Calculated properties

a-Al0.43Sc0.29Hf0.28O1.64 was studied in r²SCAN (remark: a learned potential made the glass), where its zero-frequency dielectric constant equals 15.647.

Within r²SCAN, Mn2ZnGa [I4/mmm] is found to have a ρ of 7.24 g/cm³.

Within r²SCANh, Pb3STeSe [C2/m] ((100) plane strained biaxially by +2.4%) is found to have a calculated Eg of 0.89 eV.

N vacancy in Hf2N2S [Immm] (in the growth that favours it most) was studied in r²SCAN with HSE06 band edges, where its formation energy in the -3 charge state with the Fermi level at the valence band maximum equals 11.18 eV.

Within HSE, Fe2Cr(PO4)3 [R-3c] is found to have an optical dielectric constant of 3.45, an index of refraction of 1.86, an optical anisotropy Δn of 0.013, a reflectivity below the band gap of 0.090 and a high-frequency polarizability α∞ of 22.6 Å³ per formula unit.

Within r²SCAN+rVV10, NaLiGe2Br6 [C2/c] is found to have a convex hull distance ΔE_hull of 30 meV/atom, an atomization energy per atom of 2.99 eV/atom and a ρ of 3.72 g/cm³.

NH4Ti(C2O4)2·2H2O [P6422] was studied in r²SCAN+U+rVV10, where its effective mass of electrons in the (001) plane equals 5.8 m₀.

PdAgAuAl [P4mm] was studied in r²SCAN, where its shear modulus μ equals 37.7 GPa, its Young's modulus of elasticity equals 104 GPa, its Poisson's ratio equals 0.37, its ρ equals 11.5 g/cm³, its B equals 137 GPa and its A^U equals 1.1.

F(Se) in As2Se2S [C2/m] (lattice site 4i, frac. coords [0.48, 0, 0.72]) was studied in r²SCAN+rVV10 with HSE06 band edges, where its 0–0 transition energy for electron capture starting from charge state 0 equals 0.69 eV, its relaxation energy for electron capture in charge state 0 equals 0.56 eV, its average phonon energy for electron capture in charge state 0 equals 10 meV, its lower-bound Huang-Rhys factor for capture of an electron by the defect with charge 0 equals 56.6 and its classical electron capture barrier ΔEb (initial charge 0) equals 0.01 eV.

Within GGA-PBEsol, Ge4Si [C2/m] is found to have a calculated Eg of 0.34 eV. In experiments on Ge0.8Si0.2 (alloy, Fd-3m), the band gap is 0.86 eV (single crystal).

Within r²SCAN, AlB2-type MnB2 (at T = 300 K) is found to have a percentage ratio of third-order to harmonic forces under classical thermal sampling of 15, a four-phonon scattering as a percentage of all scattering of heat-carrying phonons of 11 and a percentage contribution of tunneling to thermal conductivity of 0.00.

Within r²SCAN+U, SrNiTeO6 [P312] is found to have a B/G of 2.04, a longitudinal speed of sound of 5.97 km s⁻¹, a speed of sound (transverse waves) of 3.25 km s⁻¹, a vm of 3.63 km s⁻¹, a θ_Debye of 457 K and a theoretical minimum κL of 1.2 W/(m·K).